{"compound": "SrCeMoN4", "space_group": "P21/m", "method": "r²SCAN", "average electron effective mass [m0]": 22.00}
{"compound": "Ni7PtSi8", "space_group": "P-1", "system": "interstitial Cl", "method": "r²SCAN", "relaxation volume Ω_rel of an interstitial chlorine atom [Å3]": 24.2, "change in total magnetic moment of the cell on adding one Cl atom [μB]": 0.00}
{"compound": "Mn3Pd4Al", "space_group": "I4/mmm", "method": "r²SCAN", "total magnetic moment per atom [μB per atom]": 0.57}
{"compound": "Os (0001)/B-terminated ZrB₂ (0001) interface", "method": "r²SCAN+rVV10", "ideal work of separation (W_sep) [J m⁻²]": 5.49, "interfacial work of adhesion (bounded above by 2γ of the metal) [J m⁻²]": 5.49, "contact angle (CA) [deg]": 59, "interfacial separation [Å]": 1.87}
{"compound": "Cs₃Mo₂O₇Br", "space_group": "P6₃/mmc", "method": "r²SCAN", "Cs 5p orbital occupancy per atom": 6.0, "occupied Cs 5p band centre relative to the VBM [eV]": -6.35, "Mo 4d orbital occupancy per atom": 3.5, "occupied Mo 4d band centre relative to the VBM [eV]": -4.14, "O 2p orbital occupancy per atom": 4.8, "occupied O 2p band centre relative to the VBM [eV]": -2.55}
{"compound": "ZnMnTi₂O₆", "space_group": "R3", "system": "start: r²SCAN", "method": "DFT (r²SCAN)", "r²SCAN bandgap before the G₀W₀ correction [eV]": 1.94}
{"compound": "Cs₂KNpO₄", "space_group": "P2/m", "method": "r²SCAN", "effective mass of electrons along the crystallographic a axis [m0]": 1.0, "m_e* along b [m0]": 1.7, "effective electron mass along c* [m0]": 11}
{"compound": "TaP", "space_group": "I4₁md", "system": "uniaxial [001] strain of -3.6%", "method": "LDA", "lowest q = 0 optical phonon frequency ν_opt (minus sign if imaginary) [cm-1]": 149.1}